{"formula": "intermetallic Ti4Mo3Ga", "sg": "Pmmm, orthorhombic", "xc": "r2SCAN meta-GGA", "reflectance at a wavelength of 450 nm [%]": 54, "reflectance at a wavelength of 550 nm [%]": 58, "reflectance at a wavelength of 633 nm [%]": 60, "reflectance at a wavelength of 650 nm [%]": 60}
{"formula": "L21 NdAu2In", "xc": "r2SCAN meta-GGA", "reflectance at a wavelength of 450 nm [%]": 42, "reflectance at a wavelength of 550 nm [%]": 69, "reflectance at a wavelength of 633 nm [%]": 77, "reflectance at a wavelength of 650 nm [%]": 78}
{"formula": "manganese nickel silicide (Mn2NiSi)", "sg": "I-4m2, tetragonal", "xc": "r2SCAN meta-GGA", "reflectance at a wavelength of 450 nm [%]": 48, "reflectance at a wavelength of 550 nm [%]": 50, "reflectance at a wavelength of 633 nm [%]": 53, "reflectance at a wavelength of 650 nm [%]": 54}
{"formula": "intermetallic RuIn2", "sg": "P4/mmm, tetragonal", "xc": "r2SCAN meta-GGA", "reflectance at a wavelength of 450 nm [%]": 29, "reflectance at a wavelength of 550 nm [%]": 30, "reflectance at a wavelength of 633 nm [%]": 36, "reflectance at a wavelength of 650 nm [%]": 37}
{"formula": "intermetallic Zn8Al", "sg": "I4/mmm, tetragonal", "xc": "r2SCAN meta-GGA", "reflectance at a wavelength of 450 nm [%]": 84, "reflectance at a wavelength of 550 nm [%]": 79, "reflectance at a wavelength of 633 nm [%]": 77, "reflectance at a wavelength of 650 nm [%]": 77}
{"formula": "intermetallic Y3Zn9Sn2", "sg": "Immm, orthorhombic", "xc": "r2SCAN meta-GGA", "reflectance at a wavelength of 450 nm [%]": 56, "reflectance at a wavelength of 550 nm [%]": 55, "reflectance at a wavelength of 633 nm [%]": 57, "reflectance at a wavelength of 650 nm [%]": 59}
{"formula": "zinc metal", "sg": "R-3m, rhombohedral", "xc": "r2SCAN meta-GGA", "reflectance at a wavelength of 450 nm [%]": 83, "reflectance at a wavelength of 550 nm [%]": 75, "reflectance at a wavelength of 633 nm [%]": 72, "reflectance at a wavelength of 650 nm [%]": 71}
{"formula": "intermetallic Zr3IrPd", "sg": "Cmcm, orthorhombic", "xc": "r2SCAN meta-GGA", "reflectance at a wavelength of 450 nm [%]": 50, "reflectance at a wavelength of 550 nm [%]": 55, "reflectance at a wavelength of 633 nm [%]": 62, "reflectance at a wavelength of 650 nm [%]": 63}
{"formula": "CaY2InO", "sg": "P4/mmm", "xc": "r2SCAN meta-GGA", "reflectance at a wavelength of 450 nm [%]": 47, "reflectance at a wavelength of 550 nm [%]": 55, "reflectance at a wavelength of 633 nm [%]": 53, "reflectance at a wavelength of 650 nm [%]": 53}
{"formula": "Sc5PdPt2", "sg": "Pbam", "xc": "r2SCAN meta-GGA", "reflectance at a wavelength of 450 nm [%]": 35, "reflectance at a wavelength of 550 nm [%]": 47, "reflectance at a wavelength of 633 nm [%]": 52, "reflectance at a wavelength of 650 nm [%]": 53}
{"formula": "intermetallic CaLaRhPd", "sg": "Amm2, orthorhombic", "xc": "r2SCAN meta-GGA", "reflectance at a wavelength of 450 nm [%]": 51, "reflectance at a wavelength of 550 nm [%]": 52, "reflectance at a wavelength of 633 nm [%]": 52, "reflectance at a wavelength of 650 nm [%]": 52}
{"formula": "intermetallic ScCuAgGa", "sg": "F-43m, cubic", "xc": "r2SCAN meta-GGA", "reflectance at a wavelength of 450 nm [%]": 42, "reflectance at a wavelength of 550 nm [%]": 57, "reflectance at a wavelength of 633 nm [%]": 55, "reflectance at a wavelength of 650 nm [%]": 54}
{"formula": "BaPd2Si2", "sg": "C2/c", "xc": "r2SCAN meta-GGA", "reflectance at a wavelength of 450 nm [%]": 40, "reflectance at a wavelength of 550 nm [%]": 49, "reflectance at a wavelength of 633 nm [%]": 49, "reflectance at a wavelength of 650 nm [%]": 48}
{"formula": "Mg2Pd2Ga", "sg": "C2/c", "xc": "r2SCAN meta-GGA", "reflectance at a wavelength of 450 nm [%]": 58, "reflectance at a wavelength of 550 nm [%]": 66, "reflectance at a wavelength of 633 nm [%]": 68, "reflectance at a wavelength of 650 nm [%]": 67}
{"formula": "barium palladium bromide (BaPdBr5)", "sg": "C2/c, monoclinic", "xc": "r2SCAN+rVV10", "reflectance at a wavelength of 450 nm [%]": 11, "reflectance at a wavelength of 550 nm [%]": 33, "reflectance at a wavelength of 633 nm [%]": 31, "reflectance at a wavelength of 650 nm [%]": 31}
{"formula": "lanthanum yttrium scandium telluride (La2YScTe4)", "sg": "P2/m, monoclinic", "xc": "r2SCAN+rVV10", "reflectance at a wavelength of 450 nm [%]": 15, "reflectance at a wavelength of 550 nm [%]": 16, "reflectance at a wavelength of 633 nm [%]": 30, "reflectance at a wavelength of 650 nm [%]": 32}